Simulation summary

- hexagonal delafossite YCuO$_{2}$: DFT-r2SCAN rigidity modulus 36.3 GPa, Young's modulus 99.4 GPa, Poisson's ratio 0.37, calculated density 5.00 g/cm3, modulus of hydrostatic compression 124 GPa, universal anisotropy index A^U 3.5
- NH4Zn4(NH3)(PO4)3 (P-1): DFT-r2SCAN rigidity modulus 19.4 GPa, Young's modulus 49.2 GPa, Poisson's ratio 0.27, calculated density 3.11 g/cm3, modulus of hydrostatic compression 34.7 GPa, universal anisotropy index A^U 0.46